| Formula | Space group | Case | Functional | Surface electron affinity [eV] |
|---|---|---|---|---|
| Sr₂Ag₂ZrS₅ | C2/m | (010) face, 5.8 Å film | LDA | 4.69 |
| defect chalcopyrite CdGa₂Se₄ | - | (112) face, terminated by 1.5 Se (out of 2 Se), with CdGa₂ beneath, from the bulk band edges | r2SCAN+rVV10 | 4.57 |
| CuZrF₆ | P1̄ | (100) face, terminated by a half layer of Cu, with F beneath, from the bulk band edges | HSE06 | 5.39 |
| Be₂SeTe | I4̄2d | (110) face, 5.7 Å film | HSE06 | 4.03 |